We ran r²SCAN on Ca4Ag2AuIn (R-3m) (remark: metallic, and in good metals electrons carry most of the heat) and found that its K/μ is 2.00, its longitudinal sound velocity vL is 3.62 km s⁻¹, its vt is 1.98 km s⁻¹, its average acoustic velocity is 2.21 km s⁻¹, its Debye temperature TD is 224 K and its minimum lattice thermal conductivity is 0.49 W/mK. We ran r²SCAN on La₂PtCu₃Al₄ (P-4m2) and found that its volume per atom is 18.9 Å³ per atom. When Sr₅SeS₃Te (Cm) is calculated with DD-r2SCANH, the calculated VBM–CBM gap is 3.78 eV. We ran GGA-PBEsol on Ga4Al2BAs7 (R3m) and found that its E_form is -0.21 eV atom⁻¹. We ran r²SCAN on MgAg₃Ga₃ (R-3) and found that its interband part of Im ε(ω) at a photon energy of 0.5 eV is 54, its interband part of Im ε(ω) at a photon energy of 0.75 eV is 19, its interband part of Im ε(ω) at a photon energy of 1 eV is 17, its interband part of Im ε(ω) at a photon energy of 1.25 eV is 17, its interband part of Im ε(ω) at a photon energy of 1.5 eV is 22 and its interband part of Im ε(ω) at a photon energy of 2 eV is 31. When La₃MoO₇ (Cmcm) is calculated with r2SCAN+U, the band gap pressure coefficient is -6.0 meV/GPa, the calculated derivative of the band gap with respect to ln V is 0.89 eV, the calculated volume deformation potential of the minimum direct band gap is 0.81 eV, the logarithmic volume derivative of the magnetic moment is 0.24 and the K is 149 GPa. We ran r²SCAN on CaMgPd (Pnma) and found that its phonon-limited resistivity at room temperature along the most conductive direction (r2SCAN, with any spin-orbit correction) is 8.49 μΩ·cm. We ran r²SCAN on MnFe₄Ga (P3m1) and found that its shear elastic modulus is 66 GPa and its modulus of elasticity is 171 GPa. When CrCo₄Ni (P4/mmm) is calculated with r²SCAN, the E_form is 0.13 eV atom⁻¹. When Zr₆CoBi₂ (P-62m) is calculated with r²SCAN, the magnitude of the Bi quadrupole coupling constant is 23.9 MHz and the position of the highest-frequency peak in the bismuth NQR spectrum is 3.99 MHz. When wurtzite MgSe (P6₃mc) is calculated with r2SCAN+rVV10, the average linear thermal expansion coefficient at 100 K is 0.6 10⁻⁶/K, the average linear thermal expansion coefficient at 200 K is 4.2 10⁻⁶/K, the average linear thermal expansion coefficient at room temperature is 5.3 10⁻⁶/K, the average linear thermal expansion coefficient at 400 K is 5.8 10⁻⁶/K, the average linear thermal expansion coefficient at 500 K is 6.1 10⁻⁶/K and the average linear thermal expansion coefficient at 700 K is 6.3 10⁻⁶/K. We ran r2SCAN+D3(BJ) on Sn₃S₂Se₄ (Cm) ((001) in-plane biaxial strain of +1.5%) and found that its E_strained − E_unstrained is 2.424 meV atom⁻¹ and its average in-plane stress (tensile positive) is 0.979 GPa.